Cs4TlI4Cl (I4), -1.6% uniaxial deformation along [100]
functional: HSE
lowest optical phonon at the zone centre (negative if imaginary): 24.57 cm⁻¹

VNb2 (I4/mmm), cell parameters taken from VMo2
functional: GGA-PBEsol
lowest optical phonon at the zone centre (negative if imaginary): 195.8 cm⁻¹

AgAl2AsSe2 (I-4m2)
functional: vdW-DF-C09
lowest optical phonon at the zone centre (negative if imaginary): 39.78 cm⁻¹

In4GaAsSb4 (Imm2)
functional: r²SCAN
lowest optical phonon at the zone centre (negative if imaginary): 36.22 cm⁻¹

Ca4N2ClI (P-6m2), 4 GPa
functional: r²SCAN
lowest optical phonon at the zone centre (negative if imaginary): 74.85 cm⁻¹

YRhAu2 (I4/mmm)
functional: GGA-PBEsol
lowest optical phonon at the zone centre (negative if imaginary): 88.59 cm⁻¹
resistivity from phonons at 300 K (in the basal plane): 16.51 μΩ cm
resistivity from phonons at 300 K (along c): 10.44 μΩ cm
electron-phonon coupling constant λ: 0.136
electrons' mean free path at 300 K: 20.46 nm

C11H15CuCl2N2O2 (P1), at 1 GPa
functional: rVV10
remark: doubtful: the cell isn't fully relaxed
lowest optical phonon at the zone centre (negative if imaginary): 41.57 cm⁻¹

ZrSn2S4Se2 (P3m1)
functional: PET-OMat-S+D3(BJ) (machine-learned potential)
lowest optical phonon at the zone centre (negative if imaginary): 24.47 cm⁻¹

CrSbF6 (R-3)
functional: GGA-PBEsol
lowest optical phonon at the zone centre (negative if imaginary): 90.99 cm⁻¹

CoB (Pnma), +1.5% biaxial strain in the (010) plane
functional: GGA-PBEsol
lowest optical phonon at the zone centre (negative if imaginary): 199.7 cm⁻¹

Na2MgSiTe4 (I-42m), cell parameters taken from Na2MgSiSe4
functional: GGA-PBEsol
lowest optical phonon at the zone centre (negative if imaginary): 63.06 cm⁻¹

beta-Sn (I41/amd), +2% biaxial strain in the (110) plane, other dimensions held
functional: LDA
lowest optical phonon at the zone centre (negative if imaginary): 44.74 cm⁻¹

NbZr2C (Cmcm)
functional: GGA-PBEsol
lowest optical phonon at the zone centre (negative if imaginary): 52.54 cm⁻¹

HfVS2Te2 (P-3m1), cell parameters taken from HfSnS2Te2
functional: rVV10
lowest optical phonon at the zone centre (negative if imaginary): -117.0 cm⁻¹

Al3BP3As (Pmm2)
functional: GGA-PBEsol
lowest optical phonon at the zone centre (negative if imaginary): 58.14 cm⁻¹

BaAu2P4 (Fddd)
functional: PET-MAD-S 1.6 (machine-learned potential)
lowest optical phonon at the zone centre (negative if imaginary): 15.68 cm⁻¹

Ti2GaGe3 (Amm2)
functional: PET-OMAD-S (machine-learned potential)
lowest optical phonon at the zone centre (negative if imaginary): 98.46 cm⁻¹

Zr5Te (C2/m)
functional: r²SCAN
lowest optical phonon at the zone centre (negative if imaginary): 70.24 cm⁻¹

ordered ZnSe0.75Te0.25 (Pmm2), +1.8% shear, axes [100] and [001]
functional: rVV10
lowest optical phonon at the zone centre (negative if imaginary): 43.48 cm⁻¹

CrMn2Ga (Fm-3m), -1.2% biaxial strain in the (001) plane
functional: GGA-PBEsol
remark: doubtful
lowest optical phonon at the zone centre (negative if imaginary): 127.0 cm⁻¹

LiSeO3F (C2/m), cell parameters taken from LiSO3F
functional: HSE06+D3(BJ)
lowest optical phonon at the zone centre (negative if imaginary): 14.15 cm⁻¹

WMnCrAl (F-43m)
functional: MACE-MPA-0 (machine-learned potential)
lowest optical phonon at the zone centre (negative if imaginary): 167.2 cm⁻¹

V2Ir3Al (P4/mmm)
functional: SevenNet-0 (machine-learned potential)
lowest optical phonon at the zone centre (negative if imaginary): 61.57 cm⁻¹

Ba2Bi2O2S3 (C2/m)
functional: r²SCAN
lowest optical phonon at the zone centre (negative if imaginary): 38.23 cm⁻¹
mean electronic relative permittivity: 6.802
long-wavelength refractive index (mean over directions): 2.608

Ta3Hg (Pm-3n)
functional: GGA-PBEsol
lowest optical phonon at the zone centre (negative if imaginary): 63.75 cm⁻¹

ScTi2Al4 (I4/mmm)
functional: GGA-PBEsol
lowest optical phonon at the zone centre (negative if imaginary): 126.7 cm⁻¹
resistivity from phonons at 300 K (in the basal plane): 38.79 μΩ cm
resistivity from phonons at 300 K (along c): 22.66 μΩ cm
electron-phonon coupling constant λ: 0.321
electrons' mean free path at 300 K: 4.868 nm

Nb3TiC2Sn2 (P3m1)
functional: PET-OMAD-S (machine-learned potential)
lowest optical phonon at the zone centre (negative if imaginary): 72.49 cm⁻¹

tin diselenide (I-42d), -4.5% [110] uniaxial strain, lateral dimensions fixed
functional: r²SCAN
lowest optical phonon at the zone centre (negative if imaginary): 43.13 cm⁻¹

MgTiCu4 (F-43m), cell parameters taken from MgHfCu4
functional: GGA-PBEsol
lowest optical phonon at the zone centre (negative if imaginary): 96.45 cm⁻¹

Nb2Ru (I4/mmm)
functional: GGA-PBEsol
lowest optical phonon at the zone centre (negative if imaginary): 145.2 cm⁻¹
resistivity from phonons at 300 K (in the basal plane): 33.65 μΩ cm
resistivity from phonons at 300 K (along c): 43.29 μΩ cm
electron-phonon coupling constant λ: 1.208
electrons' mean free path at 300 K: 3.067 nm

BaMgIn3 (I-4m2)
functional: HSE
lowest optical phonon at the zone centre (negative if imaginary): 48.59 cm⁻¹

W2Pt3 (I4/mmm), cell parameters taken from Cr2Pt3
functional: r²SCAN
remark: doubtful: it relaxed to a cell whose proportions differ from the given one's by over 8%
lowest optical phonon at the zone centre (negative if imaginary): 86.30 cm⁻¹